First-principles data

VW2Mo [Immm] by r²SCAN => EFG Vzz (V) 0.68 ×10²¹ V/m², EFG asymmetry parameter η at the V site 0.81, unsigned quadrupole coupling constant (QCC) of V 0.861 MHz, max. NQR freq. (V) 0.171 MHz, EFG Vzz (W) -4.88 ×10²¹ V/m², EFG asymmetry parameter η at the W site 0.99
As2 Cs1 S7 Y1 [C2] by r2SCAN+rVV10 => me* at 8° from the (100) plane normal 0.36 m0, me* along b 0.50 m0, conduction-band effective mass at 8° from the c axis 2.8 m0
ZnNi4O6 [Cmcm] by r2SCAN+U => volume per atom 9.3 A^3/atom
Ge4 Se1 Sn1 Te4 [I4/mmm] by r²SCAN => formation energy from the elements -0.07 eV per atom
rhombohedral CsGeCl3 [R3m] by r2SCAN+rVV10 => mass density 3.37 g/cm³, formation energy ΔEcp relative to the most competing phases -16 meV atom⁻¹, cohesive energy per atom 3.35 eV per atom [measured: CsGeCl3 (hexagonal): density = 3.15 g/cm³ (298 K)]
Ni1 Pd1 Sb1 [F-43m] by HSE06 (remark: without LO-TO splitting) => ω_max(Γ) 248 cm^-1
In3 Pt1 Sn2 Y3 [P-62m], (10-10) face, t_film = 13.0 Å by PBEsol => average DOS within approximately ±0.2 eV of the Fermi level 0.380 states/eV per atom
C9H7P3 [P-1] by HSE06+D3(BJ) => theoretical Eg (direct) 1.829 eV, direction-averaged hole mass mh (harmonic mean) 2.009 m0
ZnGaSn [F-43m] by r²SCAN => mean atoms-in-molecules (AIM) basin volume for Zn 16.5 Å3, mean atoms-in-molecules (AIM) basin volume for Ga 20.9 Å3, mean atoms-in-molecules (AIM) basin volume for Sn 26.9 Å3
β-FeB4O7, Mn substituting for Fe (Mn_Fe), substitution level 1/4 by r²SCAN => substitution energy -1.67 eV
B3 Fr1 H8 [Cmcm] by r2SCAN + SOC => valence-band spin-splitting energy 0.00 meV, linear-in-k valence-band spin-splitting parameter 0.00 eV Å, spin-orbit-induced spin splitting in the conduction band 0.00 meV, spin-splitting parameter α of the conduction band 0.00 eV Å
Pt3 Ta1 [Pmmn], (011) face by r²SCAN => electron work function 5.26 eV